trigonal Li5Ga2Al2 in P-3m1, (0001)-oriented surface by PBEsol => work function 2.95 eV
monoclinic Cs2Li2ThSe4 in C2/m, neutral Se-site vacancy (V_Se) (3-fold site), 27-atom cell, from the pure elements by PBEsol => formation energy 4.62 eV
rhombohedral Ba2PtPdGa6 in R-3m, (11-20)-oriented surface, 6.5 Å film by WC => calculated band gap 0.00 eV
tetragonal AgLaOS(001)/cubic ZnGa2O4(100) interface by r2SCAN+rVV10 with HSE06 band edges => valence offset (film less substrate) 2.43 eV, conduction offset (film less substrate) 0.409 eV
triclinic Bi4MnFe3O12 in P1 by r2SCAN+U => electron density of states mass 5.1 m_e, effective density of conduction states at 300 K 2.9e+20 per cm³, distance to the next conduction band of its spin 0.70 eV, distance to the conduction bottom of the other spin 0.75 eV, hole mass 5.8 m_e, hole density of states mass 5.3 m_e
triclinic Ag3Al7 in P-1 by r2SCAN => reflectance (450 nm) 78 %, reflectance (550 nm) 80 %, reflectance (633 nm) 80 %, reflectance (650 nm) 80 %
a-Al2O3-MgO-HfO2 (36.9 mol% MgO and 9.2 mol% HfO2, balance Al2O3) by r2SCAN+rVV10 (remark: a learned potential made the glass) => electronic dielectric constant 2.88, static dielectric constant 9.27
trigonal Co2Al2Pb in P-3m1 by PBEsol => volume 15.3 Å³/atom
NaBaAgSnSe4 in I-4 by r2SCAN+rVV10 => field gradient Vzz (Ba) -2.97 ×10²¹ V/m², field gradient's asymmetry (Ba) 0.00, quadrupole coupling size (Ba) 16.9 MHz, highest NQR line (Ba) 8.47 MHz, field gradient Vzz (Sn) 1.90 ×10²¹ V/m², field gradient's asymmetry (Sn) 0.00
tetragonal BaCo2GeAs in I4mm by r2SCAN (remark: metallic, and in good metals electrons carry most of the heat) => bulk over shear modulus 1.72, longitudinal sound speed 4.13 km/s, transverse sound speed 2.36 km/s, mean sound speed 2.62 km/s, Debye temperature 288 K, minimum lattice thermal conductivity 0.67 W/(m K)
rhombohedral La2NiAl6Si4 in R-3m by r2SCAN => field gradient Vzz (La) 0.63 ×10²¹ V/m², field gradient's asymmetry (La) 0.00, quadrupole coupling size (La) 3.13 MHz, highest NQR line (La) 0.671 MHz, field gradient Vzz (Ni) 0.03 ×10²¹ V/m²
rhombohedral Zr2Be17 in R-3m by r2SCAN + SOC (remark: The undoped crystal's own electrons and holes change the coefficient by 10 μV/K or more up to 10²¹ per cm³ at 300 K, up to 10²¹ at 600 K and up to 10²¹ at 900 K, and the second set's often at heavier doping and lower temperature too. Those values hang on the overlap, and on giving electrons and holes the same relaxation time) => undoped conductivity over relaxation time (a, 300 K) 320 ×10¹⁸ per Ω m s, undoped conductivity over relaxation time (a, 600 K) 320 ×10¹⁸ per Ω m s, undoped conductivity over relaxation time (a, 900 K) 330 ×10¹⁸ per Ω m s, undoped conductivity over relaxation time (c, 300 K) 340 ×10¹⁸ per Ω m s, undoped conductivity over relaxation time (c, 600 K) 350 ×10¹⁸ per Ω m s, undoped conductivity over relaxation time (c, 900 K) 350 ×10¹⁸ per Ω m s
L21 Rh2MnAl by r2SCAN => shear modulus 94 GPa, Young's modulus 243 GPa
trigonal Mn4Fe2Ga3 in P-3m1 by r2SCAN => resistivity times mean free path along worst axis 15.2 ×10⁻¹⁶ Ω m², spin polarisation of current 75 %
CaTiF5 in C2/c, (11-2) surface, ending in F over F and F, from the bulk band edges by HSE06 => surface ionization energy 6.10 eV
Mg2Si0.486Sn0.514 in Fm-3m, chemically disordered alloy by r2SCAN => volume 23.5 Å³/atom
orthorhombic TaMoO4 in Cmmm by r2SCAN+U => volume 12.0 Å³/atom
monoclinic CsAs3O8 in C2/c by r2SCAN => bulk over shear modulus 2.26, longitudinal sound speed 4.84 km/s, transverse sound speed 2.55 km/s, mean sound speed 2.85 km/s, Debye temperature 346 K, minimum lattice thermal conductivity 0.92 W/(m K)
tetragonal NbMnRh6 in P4/mmm by r2SCAN => formation energy -0.40 eV/atom
Ag8Ga6Sn in R-3, 119Sn Mössbauer spectrum by r2SCAN => isomer shift against CaSnO3 or SnO2 (Sn) 2.96 mm/s, quadrupole splitting (Sn) 0.98 mm/s, field gradient Vzz (Sn) -11.9 ×10²¹ V/m², field gradient's asymmetry (Sn) 0.00
hexagonal MgAg6Ga4 in P-6m2 by r2SCAN => permittivity at 633 nm (ε1) -14, permittivity at 633 nm (ε2) 13
cubic Ti2MnCu in Fm-3m by r2SCAN => states at the Fermi level per eV per atom of its element (Ti 3d) 0.98, states at the Fermi level per eV per atom of its element (Mn 3d) 0.59, states at the Fermi level per eV per atom of its element (Cu 3d) 0.26
Zn3STe2 in P63mc by r2SCAN => lattice constant a 4.158 Å, lattice constant c 20.45 Å
hexagonal WMo3S8 in P-6m2, Mo 3d core level, reference: molybdenum, in space group 229 by r2SCAN => binding energy from the valence band top 228.73 eV, binding energy shift 0.83 eV, initial state part of the shift 0.58 eV, screening part of the shift 0.25 eV
Cr4PdGaS8 in F-43m by r2SCAN => density of states within about 0.4 eV of the Fermi level 0.372 states/eV per atom, spin polarisation near the Fermi level 57.25 %, largest spin moment on one atom 2.856 μB
BaGaAlSe4 in P4/nbm by r2SCAN+rVV10 shifted to the HSE06 gap => refractive index at 589 nm (across c) 2.37, refractive index at 589 nm (along c) 2.51
cubic RbAt in Fm-3m by r2SCAN + SOC => valence split off energy 3.01 eV, valence spin splitting 0.00 meV, valence spin splitting coefficient α 0.00 eV Å, conduction spin splitting 0.00 meV, conduction spin splitting coefficient α 0.00 eV Å
trigonal MgTa4N3 in P-3 by r2SCAN => density 13.11 g/cm³, energy above competing phases 120 meV/atom, cohesive energy 6.98 eV/atom, states at Fermi level 0.52 per eV per atom
monoclinic Zr6Si in C2/m by r2SCAN => density 6.30 g/cm³, energy above competing phases 56 meV/atom, cohesive energy 5.84 eV/atom, states at Fermi level 0.72 per eV per atom
monoclinic TiPd2CuAu in P2_1/m by r2SCAN => field gradient Vzz (Ti) 1.23 ×10²¹ V/m², field gradient's asymmetry (Ti) 0.76, quadrupole coupling size (Ti) 7.32 MHz, highest NQR line (Ti) 1.47 MHz, field gradient Vzz (Cu) -1.66 ×10²¹ V/m², field gradient's asymmetry (Cu) 0.30
orthorhombic NH3BH3 in Cmc2_1 by r2SCAN+rVV10 => formation energy -0.31 eV/atom
Mn3B7O13F in R3c by r2SCAN+U => mean Bader basin volume (Mn) 12.1 Å³, mean Bader basin volume (B) 1.2 Å³, mean Bader basin volume (O) 12.8 Å³, mean Bader basin volume (F) 16.9 Å³